When Pt8Ag (I4/mmm) is calculated with optPBE-vdW, the volume of the unit cell (18 atoms) is 292.3 Å³. We ran HSE on Ti₃HfCN₃ (I4mm) and found that its volume of the unit cell is 162.1 Å³ and its number of atoms in the cell is 16. We ran r²SCAN on RaGeTeO6 (P312) and found that its volume of the unit cell (9 atoms) is 137.2 Å³. When ScFe₂AlO₆ (P4/mmm) is calculated with r²SCAN, the volume of the unit cell (10 atoms) is 102.8 Å³. When InGa₆Sn (Amm2) is calculated with r²SCAN, the volume of the unit cell (16 atoms) is 330.4 Å³. When Mg₄ZnSSe₄ (P1) is calculated with PET-MAD-S 1.6+D3(BJ) (machine-learned potential), the volume of the unit cell is 244.2 Å³, the number of formula units Z is 1 and the volume per atom is 24.42 Å³. We ran r²SCAN on BiW₂S₄Cl₂F (P1) and found that its volume of the unit cell is 464.2 Å³, its number of atoms in the cell is 20 and its volume per atom is 23.21 Å³. We ran r²SCAN on Ta4Rh (I4/m) and found that its volume of the unit cell is 170.7 Å³, its number of atoms in the cell is 10 and its volume per atom is 17.07 Å³. We ran r²SCAN on Sr3RuS6 (R-3c) and found that its volume of the unit cell (hexagonal axes, 60 atoms) is 1354 Å³ and its volume per atom is 22.56 Å³. We ran GGA-PBEsol on NbWMo2 (Fm-3m) and found that its volume of the unit cell is 253.9 Å³ and its number of atoms in the cell is 16. When Ba2YMnS5 (Cmc21) is calculated with r2SCAN+rVV10, the volume of the unit cell (36 atoms) is 930.2 Å³. We ran r2SCAN+U on Pt2CrTiO6 (C2/m) and found that its volume of the unit cell (40 atoms) is 431.2 Å³. When EuZnAlO₄ (R3m) is calculated with r²SCAN, the volume of the unit cell (hexagonal axes) is 257.5 Å³ and the number of formula units Z is 3. We ran MS2 on HfMo2Si6 (C222) and found that its volume of the unit cell (18 atoms) is 253.5 Å³. When HfTaNb₂N₄ (P3m1) is calculated with GGA-PBEsol, the volume of the unit cell (Z = 1) is 86.84 Å³. We ran r2SCAN+rVV10 on Yb₂Th₃ (P3̄m1) and found that its volume of the unit cell (5 atoms) is 158.6 Å³ and its volume per atom is 31.72 Å³. When Sc₂YN₃ (Immm) is calculated with GGA-PBE, the volume of the unit cell (Z = 2) is 151.6 Å³. When In₄AsP₃ (P4̄3m) is calculated with LDA, the volume of the unit cell is 204.4 Å³ and the number of formula units Z is 1. We ran GGA-PBEsol on In3Al2As5 (R-3m) and found that its volume of the unit cell (hexagonal axes) is 625.1 Å³ and its number of formula units Z is 3. When zinc zirconate (C2/m) is calculated with MACE-MPA-0+D3(BJ) (machine-learned potential), the volume of the unit cell is 272.6 Å³, the number of atoms in the cell is 20 and the volume per atom is 13.63 Å³. When LiBiO₂ (P4̄2m) is calculated with r²SCAN, the volume of the unit cell (Z = 4) is 232.2 Å³ and the volume per atom is 14.51 Å³. When YInW₂N₆ (C2/c) is calculated with r²SCAN, the volume of the unit cell is 614.0 Å³ and the number of atoms in the cell is 40. When LiLu₂NbO₆ (P2₁/c) is calculated with r²SCAN, the volume of the unit cell (Z = 2) is 231.2 Å³ and the volume per atom is 11.56 Å³. When NaTa₂Sb (P4/nmm) is calculated with r2SCAN+rVV10, the volume of the unit cell is 182.2 Å³, the number of atoms in the cell is 8 and the volume per atom is 22.77 Å³. When TiMoCu2Ge4 (P4mm) is calculated with PET-OMat-S (machine-learned potential), the volume of the unit cell (Z = 1) is 119.7 Å³. When ScAlO3 (R3c) is calculated with PET-OMAD-S (machine-learned potential), the volume of the unit cell (hexagonal axes) is 292.5 Å³ and the number of atoms in the cell is 30. We ran r²SCAN on FeNi₅ (P2/m) and found that its volume of the unit cell is 64.32 Å³ and its number of formula units Z is 1. We ran GGA-PBEsol on NaLiCu₂Se₂ (Immm) and found that its volume of the unit cell is 599.4 Å³ and its number of formula units Z is 4. When MgAl₂Te₄ (I4̄) is calculated with r2SCAN+rVV10, the volume of the unit cell is 451.1 Å³ and the number of atoms in the cell is 14. When ordered Na₀.₇₅Li₀.₂₅O (Amm2) is calculated with GGA-PBEsol, the volume of the unit cell (16 atoms) is 221.6 Å³ and the volume per atom is 13.85 Å³. We ran r²SCAN on Al₄Ge₃ (P4̄) and found that its volume of the unit cell is 1467 Å³, its number of atoms in the cell is 77 and its volume per atom is 19.05 Å³. When Ba3Ti2O7 (Imm2) is calculated with rigid-ion Morse (force field) (remark: doubtful), the volume of the unit cell is 342.8 Å³ and the number of atoms in the cell is 24.